Task: estimate the r2SCAN result for Ra₂PbHfO₆ in Fm3̄m, cubic.
Answer: ΔH_f -2.72 eV atom⁻¹

Task: estimate the MS2 result for In2SnTe in I-42d (remark: doubtful: it includes the strain energy of another functional's geometry).
Answer: ΔH_f -0.10 eV atom⁻¹

Q: What does rev-vdW-DF2 give for In₂Sb₄S₈ClF in Cm, monoclinic?
A: The ΔH_f is -0.69 eV atom⁻¹.

Q: What does HSE06 give for zinc dioxide in Pa3̄, cubic?
A: The ΔH_f is -0.81 eV atom⁻¹.
Experimentally, it has a formation enthalpy of -300 kJ/mol.

Task: estimate the r2SCAN result for MgTe₂O₅ in Pbcn, orthorhombic.
Answer: ΔH_f -1.60 eV atom⁻¹

Q: What does r2SCAN+rVV10 give for Rb₂CuCl₇ in I4/mmm, tetragonal?
A: The ΔH_f is -1.25 eV atom⁻¹.

Q: What does r2SCAN give for Rb₂PtRh₂S₄ in Fmmm, orthorhombic?
A: The ΔH_f is -0.82 eV atom⁻¹.

Task: estimate the HSE06 result for Pd3CuIn2 in P4/mmm.
Answer: ΔH_f -0.59 eV atom⁻¹

Task: estimate the r2SCAN result for La₆Co₂Ga in Immm, orthorhombic.
Answer: ΔH_f -0.17 eV atom⁻¹

Task: estimate the r2SCAN+U result for Rb₂NpO₄ in I4/mmm, tetragonal.
Answer: ΔH_f -2.65 eV atom⁻¹

Task: estimate the r2SCAN+U result for yttrium orthochromite in R3̄c, rhombohedral.
Answer: ΔH_f -3.17 eV atom⁻¹

Q: What does RPBE give for orthorhombic Fe₇C₃ in Pnma, orthorhombic?
A: The ΔH_f is 0.10 eV atom⁻¹.

Task: estimate the r2SCAN result for Zr2Cu2In in P4/mbm.
Answer: ΔH_f -0.32 eV atom⁻¹

Task: estimate the SOGGA11 result for In₂CrTeO₈ in Cmmm, orthorhombic (remark: doubtful: it includes the strain energy of another functional's geometry).
Answer: ΔH_f -1.08 eV atom⁻¹

Task: estimate the r2SCAN result for ZnRu₂O₅ in Cc, monoclinic.
Answer: ΔH_f -1.22 eV atom⁻¹

Task: estimate the HSE06 result for In2AlAs3 in Cmc21.
Answer: ΔH_f -0.44 eV atom⁻¹

Task: estimate the r2SCAN+U result for Nb₂VO₅ in Cmcm, orthorhombic.
Answer: ΔH_f -2.48 eV atom⁻¹

Task: estimate the r2SCAN+rVV10 result for C₄₂H₂₄N₄ in P1̄, triclinic.
Answer: ΔH_f 0.10 eV atom⁻¹

Q: What does BLYP give for TiW4 in I4/m (remark: doubtful: it includes the strain energy of another functional's geometry)?
A: The ΔH_f is -0.07 eV atom⁻¹.

Task: estimate the r2SCAN result for ScFe₆Ge₆ in Cmcm, orthorhombic.
Answer: ΔH_f -0.21 eV atom⁻¹

Q: What does MACE-MPA-0 (machine-learned potential) give for Ga₂SbB₂As₅ in Imm2, orthorhombic?
A: The ΔH_f is 0.05 eV atom⁻¹.

Task: estimate the TM result for platinum diboride in Pmmn, orthorhombic.
Answer: ΔH_f 0.18 eV atom⁻¹

Q: What does r2SCAN+rVV10 give for CuAlGeTe₄ in I4̄, tetragonal?
A: The ΔH_f is -0.25 eV atom⁻¹.

Task: estimate the r2SCAN+rVV10 result for SrHI₃O₉ in P2₁/c, monoclinic.
Answer: ΔH_f -0.97 eV atom⁻¹